## NbPt₂Ni (I4̄m2)
hybrid DFT (HSE06) results
formation energy: -0.64 eV per atom

## NiPtO₃ (R3̄)
DFT (LDA) results
remark: doubtful: it includes the strain energy of another functional's geometry
formation energy: -0.88 eV per atom

## Th₃Am₂O₉ (I4̄m2)
DFT (r2SCAN) results
formation energy: -3.80 eV per atom

## Ti₅Nb₅Ge₆ (Amm2)
DFT (r2SCAN) results
formation energy: -0.61 eV per atom

## LaB₄ (P4/mbm)
PBE+D3 results
formation energy: -0.60 eV per atom

## C8H16Br2S2Se (C2/c)
r²SCAN+rVV10 results
formation energy: -0.16 eV per atom

## Sc₂GaN₃ (R3m)
DFT (r2SCAN) results
formation energy: -1.51 eV per atom

## CuAsTeSe (P2₁/c)
DFT (r2SCAN) results
formation energy: -0.12 eV per atom

## Mg₂WN₃ (C2/c)
DFT (r2SCAN) results
formation energy: -0.94 eV per atom

## PbSm2ZrO7 (P-4m2)
DFT (r2SCAN) results
formation energy: -3.04 eV per atom

## Zr2AuGa3 (R-3m)
DFT (r2SCAN) results
formation energy: -0.58 eV per atom

## La₃PdPt₂In₃ (P6̄2m)
DFT (r2SCAN) results
formation energy: -1.05 eV per atom

## AgPdO2 (I4122)
DFT (r2SCAN) results
formation energy: -0.37 eV per atom

## CsAc(CO₃)₂ (C2/c)
DFT (r2SCAN) results
formation energy: -2.32 eV per atom

## Ta2NbV3C3 (P3m1)
mBEEF results
remark: doubtful: it includes the strain energy of another functional's geometry
formation energy: -0.50 eV per atom

## Dy₅C₂Br₉ (P2₁/c)
r²SCAN+rVV10 results
formation energy: -1.84 eV per atom